{"compound": "dehydrated K-natrolite (K2Al2Si3O10)", "method": "r2SCAN + spin-orbit coupling", "spin splitting of the valence band [meV]": 0.00, "conduction-electron spin splitting [meV]": 0.00}
{"compound": "YAuTe2 (yttrium gold telluride)", "space_group": "R3m", "method": "r2SCAN + spin-orbit coupling", "spin splitting of the valence band [meV]": 130, "conduction-electron spin splitting [meV]": 29, "spin-splitting coefficient α for conduction electrons [eV Å]": 0.51}
{"compound": "PtCOCl2", "space_group": "P4_2/m", "method": "r2SCAN + spin-orbit coupling", "spin splitting of the valence band [meV]": 0.00, "valence-band spin-splitting coefficient α [eV Å]": 0.00, "conduction-electron spin splitting [meV]": 0.00, "spin-splitting coefficient α for conduction electrons [eV Å]": 0.00}
{"compound": "Na2USiO6", "space_group": "P4_2/m", "method": "r2SCAN + spin-orbit coupling", "spin splitting of the valence band [meV]": 0.00, "valence-band spin-splitting coefficient α [eV Å]": 0.00, "conduction-electron spin splitting [meV]": 0.00, "spin-splitting coefficient α for conduction electrons [eV Å]": 0.00}
{"compound": "C13H17BO3", "space_group": "P-1", "method": "r2SCAN + spin-orbit coupling", "spin splitting of the valence band [meV]": 0.00, "valence-band spin-splitting coefficient α [eV Å]": 0.00, "conduction-electron spin splitting [meV]": 0.00, "spin-splitting coefficient α for conduction electrons [eV Å]": 0.00}
{"compound": "C12H10Cl2N2O4Pd", "space_group": "P-1", "method": "r2SCAN + spin-orbit coupling", "spin splitting of the valence band [meV]": 0.00, "valence-band spin-splitting coefficient α [eV Å]": 0.00, "conduction-electron spin splitting [meV]": 0.00, "spin-splitting coefficient α for conduction electrons [eV Å]": 0.00}
{"compound": "elpasolite Cs2NaBiF6", "space_group": "Fm-3m", "method": "r2SCAN + spin-orbit coupling", "spin splitting of the valence band [meV]": 0.00, "valence-band spin-splitting coefficient α [eV Å]": 0.00, "spin-orbit split-off energy of the conduction band [eV]": 1.61, "conduction-electron spin splitting [meV]": 0.00, "spin-splitting coefficient α for conduction electrons [eV Å]": 0.00}
{"compound": "YInTeO6", "space_group": "P-31c", "method": "r2SCAN + spin-orbit coupling", "spin splitting of the valence band [meV]": 0.00, "valence-band spin-splitting coefficient α [eV Å]": 0.00, "conduction-electron spin splitting [meV]": 0.00, "spin-splitting coefficient α for conduction electrons [eV Å]": 0.00}
{"compound": "RbCaAlS3 (rubidium calcium aluminum sulfide)", "space_group": "Cmcm", "method": "r2SCAN + spin-orbit coupling", "spin splitting of the valence band [meV]": 0.00, "valence-band spin-splitting coefficient α [eV Å]": 0.00, "conduction-electron spin splitting [meV]": 0.00, "spin-splitting coefficient α for conduction electrons [eV Å]": 0.00}
{"compound": "ThGeS4", "space_group": "I4_1/amd", "method": "r2SCAN + spin-orbit coupling", "spin splitting of the valence band [meV]": 0.00, "valence-band spin-splitting coefficient α [eV Å]": 0.00, "conduction-electron spin splitting [meV]": 0.00, "spin-splitting coefficient α for conduction electrons [eV Å]": 0.00}
{"compound": "C5H4N4O", "space_group": "P2_1/c", "method": "r2SCAN + spin-orbit coupling", "spin splitting of the valence band [meV]": 0.00, "valence-band spin-splitting coefficient α [eV Å]": 0.00, "conduction-electron spin splitting [meV]": 0.00, "spin-splitting coefficient α for conduction electrons [eV Å]": 0.00}
{"compound": "strontium orthophosphate", "space_group": "P2_1/c", "method": "r2SCAN + spin-orbit coupling", "spin splitting of the valence band [meV]": 0.00, "valence-band spin-splitting coefficient α [eV Å]": 0.00, "conduction-electron spin splitting [meV]": 0.00, "spin-splitting coefficient α for conduction electrons [eV Å]": 0.00}
{"compound": "KAgTeCl6", "space_group": "P312", "method": "r2SCAN + spin-orbit coupling", "spin splitting of the valence band [meV]": 26, "valence-band spin-splitting coefficient α [eV Å]": 0.17, "conduction-electron spin splitting [meV]": 210}
{"compound": "bismuth antimonate", "space_group": "Cmcm", "method": "r2SCAN + spin-orbit coupling", "spin splitting of the valence band [meV]": 0.00, "valence-band spin-splitting coefficient α [eV Å]": 0.00, "conduction-electron spin splitting [meV]": 0.00, "spin-splitting coefficient α for conduction electrons [eV Å]": 0.00}
{"compound": "CsTlTiCl6 (cesium thallium titanium chloride)", "space_group": "P312", "method": "r2SCAN + spin-orbit coupling", "spin splitting of the valence band [meV]": 33, "conduction-electron spin splitting [meV]": 2}
{"compound": "SrCaMgSi2O7", "space_group": "P2_1", "method": "r2SCAN + spin-orbit coupling", "spin splitting of the valence band [meV]": 0.00, "conduction-electron spin splitting [meV]": 0.00}
{"compound": "MoO(AsF6)F3", "space_group": "P2_1/c", "method": "r2SCAN + spin-orbit coupling", "spin splitting of the valence band [meV]": 0.00, "valence-band spin-splitting coefficient α [eV Å]": 0.00, "conduction-electron spin splitting [meV]": 0.00, "spin-splitting coefficient α for conduction electrons [eV Å]": 0.00}
{"compound": "K2SiS3", "space_group": "P-1", "method": "r2SCAN + spin-orbit coupling", "spin splitting of the valence band [meV]": 0.00, "valence-band spin-splitting coefficient α [eV Å]": 0.00, "conduction-electron spin splitting [meV]": 0.00, "spin-splitting coefficient α for conduction electrons [eV Å]": 0.00}
{"compound": "SbAsP2", "space_group": "Cm", "method": "r2SCAN + spin-orbit coupling", "spin splitting of the valence band [meV]": 3, "conduction-electron spin splitting [meV]": 14}
{"compound": "barium zincate", "space_group": "R-3m", "method": "r2SCAN + spin-orbit coupling", "spin splitting of the valence band [meV]": 0.00, "valence-band spin-splitting coefficient α [eV Å]": 0.00, "conduction-electron spin splitting [meV]": 0.00, "spin-splitting coefficient α for conduction electrons [eV Å]": 0.00}
{"compound": "LiSrAcS3 (lithium strontium actinium sulfide)", "space_group": "P2_1/m", "method": "r2SCAN + spin-orbit coupling", "spin splitting of the valence band [meV]": 0.00, "valence-band spin-splitting coefficient α [eV Å]": 0.00, "conduction-electron spin splitting [meV]": 0.00, "spin-splitting coefficient α for conduction electrons [eV Å]": 0.00}
{"compound": "Ca2SnS3 (calcium tin sulfide)", "space_group": "P-3m1", "method": "r2SCAN + spin-orbit coupling", "spin splitting of the valence band [meV]": 0.00, "valence-band spin-splitting coefficient α [eV Å]": 0.00, "conduction-electron spin splitting [meV]": 0.00, "spin-splitting coefficient α for conduction electrons [eV Å]": 0.00}
{"compound": "RbKTl2O2 (rubidium potassium thallium oxide)", "space_group": "Cm", "method": "r2SCAN + spin-orbit coupling", "spin splitting of the valence band [meV]": 1, "conduction-electron spin splitting [meV]": 5}
{"compound": "Sc2Te2S2O13", "space_group": "P-1", "method": "r2SCAN + spin-orbit coupling", "spin splitting of the valence band [meV]": 0.00, "valence-band spin-splitting coefficient α [eV Å]": 0.00, "conduction-electron spin splitting [meV]": 0.00, "spin-splitting coefficient α for conduction electrons [eV Å]": 0.00}
{"compound": "GeAsP", "space_group": "C2", "method": "r2SCAN + spin-orbit coupling", "spin splitting of the valence band [meV]": 14, "conduction-electron spin splitting [meV]": 24}
{"compound": "Na2BaCeBr8 (sodium barium cerium bromide)", "space_group": "P2/m", "method": "r2SCAN + spin-orbit coupling", "spin splitting of the valence band [meV]": 0.00, "valence-band spin-splitting coefficient α [eV Å]": 0.00, "conduction-electron spin splitting [meV]": 0.00, "spin-splitting coefficient α for conduction electrons [eV Å]": 0.00}
{"compound": "CaLa2Se4", "space_group": "Cmcm", "method": "r2SCAN + spin-orbit coupling", "spin splitting of the valence band [meV]": 0.00, "valence-band spin-splitting coefficient α [eV Å]": 0.00, "conduction-electron spin splitting [meV]": 0.00, "spin-splitting coefficient α for conduction electrons [eV Å]": 0.00}
{"compound": "Na5CuO2Se", "space_group": "P4/mmm", "method": "r2SCAN + spin-orbit coupling", "spin splitting of the valence band [meV]": 0.00, "valence-band spin-splitting coefficient α [eV Å]": 0.00, "conduction-electron spin splitting [meV]": 0.00, "spin-splitting coefficient α for conduction electrons [eV Å]": 0.00}
{"compound": "Rb2HgZn2Se4 (rubidium mercury zinc selenide)", "space_group": "C2/m", "method": "r2SCAN + spin-orbit coupling", "spin splitting of the valence band [meV]": 0.00, "valence-band spin-splitting coefficient α [eV Å]": 0.00, "conduction-electron spin splitting [meV]": 0.00, "spin-splitting coefficient α for conduction electrons [eV Å]": 0.00}
{"compound": "CaAgP (calcium silver phosphide)", "space_group": "P2_1/m", "method": "r2SCAN + spin-orbit coupling", "spin splitting of the valence band [meV]": 0.00, "valence-band spin-splitting coefficient α [eV Å]": 0.00, "conduction-electron spin splitting [meV]": 0.00, "spin-splitting coefficient α for conduction electrons [eV Å]": 0.00}
{"compound": "Cs3In3(PO4)4", "space_group": "C2/c", "method": "r2SCAN + spin-orbit coupling", "spin splitting of the valence band [meV]": 0.00, "valence-band spin-splitting coefficient α [eV Å]": 0.00, "conduction-electron spin splitting [meV]": 0.00, "spin-splitting coefficient α for conduction electrons [eV Å]": 0.00}
{"compound": "C6H8ClNO", "space_group": "P2_1/c", "method": "r2SCAN + spin-orbit coupling", "spin splitting of the valence band [meV]": 0.00, "valence-band spin-splitting coefficient α [eV Å]": 0.00, "conduction-electron spin splitting [meV]": 0.00, "spin-splitting coefficient α for conduction electrons [eV Å]": 0.00}